Computed values

Formula, Space group, System, Functional, Result
Sr2PtH6, Cmce, -, r2SCAN with spin–orbit coupling, spin splitting of the valence band 0.00 meV; valence-band spin-splitting constant 0.00 eV Å; conduction-band spin splitting Δc 0.00 meV; conduction band spin splitting parameter αc 0.00 eV Å
B2 PdAl, Pm-3m, "substitutional Co impurity at the Al site, sublattice concentration 1/16", r2SCAN+rVV10, electronic DOS in a window of about ±0.4 eV centered on the Fermi energy 0.320 states/eV per atom; spin polarisation of the electronic states near the Fermi level -3.22 %; highest spin moment of any atom 2.091 μB